At the r²SCAN with HSE06 band edges level, Cu-site Tm in Cu1 Ga1 S1 Te1 (Cc) (at the allowed chemical potentials that minimize its formation energy) (remark: further charges may be stable) shows a ΔHf (EF = E_VBM + Eg/2) of 2.92 eV. At the r²SCAN with HSE06 band edges level, the point defect Te_As in VRuAs (F-43m) (at the chemical potential limit most favorable to the defect) (remark: further charges may be stable) shows a ΔHf (EF = E_VBM + Eg/2) of 0.87 eV. According to r²SCAN with HSE06 band edges, the point defect V_O in La2O2Te (lanthanum oxytelluride) (I4/mmm) (at the chemical potential limit most favorable to the defect) (remark: further charges may be stable) has a ΔHf (EF = E_VBM + Eg/2) of -0.30 eV. According to r²SCAN with HSE06 band edges, the point defect V_Zn in AgZnGaS3 (Cm) (at the chemical potential limit most favorable to the defect) (remark: further charges may be stable) has a ΔHf (EF = E_VBM + Eg/2) of 0.71 eV. According to r²SCAN with HSE06 band edges, F on S's site in Ag2CdSiSe2S2 (C2) (in the growth that favours it most) has a ΔHf (EF = E_VBM + Eg/2) of 1.15 eV. At the r²SCAN+rVV10 with HSE06 band edges level, the point defect H_i in AgC6F5 (pentafluorophenylsilver) (Cmcm) (at the chemical potential limit most favorable to the defect) shows a ΔHf (EF = E_VBM + Eg/2) of 1.81 eV. At the r²SCAN+rVV10 with HSE06 band edges level, the point defect Mg_Al in Cu2Al2Te3Se (C2) (at the chemical potential limit most favorable to the defect) shows a ΔHf (EF = E_VBM + Eg/2) of 0.23 eV. At the r²SCAN+rVV10 with HSE06 band edges level, the point defect F_Se in ordered MoSe0.5S1.5 (P3m1) (at the chemical potential limit most favorable to the defect) (remark: further charges may be stable) shows a ΔHf (EF = E_VBM + Eg/2) of 1.17 eV. According to r²SCAN+rVV10 with HSE06 band edges, the point defect Al_Mg in NiAs-type magnesium telluride (at the chemical potential limit most favorable to the defect) (remark: further charges may be stable) has a ΔHf (EF = E_VBM + Eg/2) of 0.42 eV. At the r²SCAN with HSE06 band edges level, the point defect Ge_P in BeP2 (beryllium diphosphide) (C2/c) (4e site at (0, 0.56, 0.25), most favorable growth conditions for the defect) shows a ΔHf (EF = E_VBM + Eg/2) of 1.05 eV. At the r²SCAN with HSE06 band edges level, the point defect Hf_Cu in Cu2HfTe3 (C2/m) (most favourable growth environment for this defect, position 4i, (x, y, z) = (0.05, 0, 0.15)) (remark: further charges may be stable) shows a ΔHf (EF = E_VBM + Eg/2) of 2.61 eV. According to r²SCAN+rVV10 with HSE06 band edges, Co on Pb's site in beta-PbO (Pbcm) (in the growth that favours it most) has a ΔHf (EF = E_VBM + Eg/2) of 1.04 eV. At the r²SCAN with HSE06 band edges level, the point defect Cd_Ag in 2H-silver cobalt oxide (at the chemical potential limit most favorable to the defect) (remark: further charges may be stable) shows a ΔHf (EF = E_VBM + Eg/2) of 0.77 eV. According to r²SCAN+rVV10 with HSE06 band edges, the point defect Ge_W in 2H-tungsten disulphide (at the chemical potential limit most favorable to the defect) has a ΔHf (EF = E_VBM + Eg/2) of 3.41 eV. At the r²SCAN+rVV10 with HSE06 band edges level, the point defect Al_Mg in Ca5MgTe6 (C2/m) (at the chemical potential limit most favorable to the defect) shows a ΔHf (EF = E_VBM + Eg/2) of 0.98 eV. At the r²SCAN+rVV10 with HSE06 band edges level, the point defect P_Si in Ba13Sn8Si6As22 (I-42m) (Wyckoff position 4d (0, 0.5, 0.25), growth conditions most favorable for the defect) (remark: further charges may be stable) shows a ΔHf (EF = E_VBM + Eg/2) of 0.79 eV. At the r²SCAN with HSE06 band edges level, the point defect C_i in SiC (silicon carbide) (P3m1) (at the chemical potential limit most favorable to the defect) shows a ΔHf (EF = E_VBM + Eg/2) of 6.15 eV. At the r²SCAN with HSE06 band edges level, the point defect S_P in LaSiP3 (P21/c) (4e site at (0.32, 0.71, 0.74), most favorable growth conditions for the defect) shows a ΔHf (EF = E_VBM + Eg/2) of 0.50 eV. According to r²SCAN+rVV10 with HSE06 band edges, the point defect P_Se in Ba2TeSe2 (I4/mmm) (at the chemical potential limit most favorable to the defect) has a ΔHf (EF = E_VBM + Eg/2) of 2.05 eV. At the r²SCAN with HSE06 band edges level, the point defect V_Ga in Sc3GaO6 (R-3) (3b site (0, 0, 0.5), under growth conditions most favorable to the defect) shows a ΔHf (EF = E_VBM + Eg/2) of 1.89 eV. At the r²SCAN with HSE06 band edges level, the point defect Pd_i in vysotskite (palladium(II) sulfide) (P42/m) (at the chemical potential limit most favorable to the defect) (remark: further charges may be stable) shows a ΔHf (EF = E_VBM + Eg/2) of 1.20 eV.